Calculated properties

r²SCAN+rVV10 gives Rb3NaCe2Te6 (C2/m) a band centre from the valence band top (filled shells, Te 5s) of -9.41 eV, an electrons per atom (filled shells, Te 5p) of 4.7 and a band centre from the valence band top (filled shells, Te 5p) of -0.99 eV.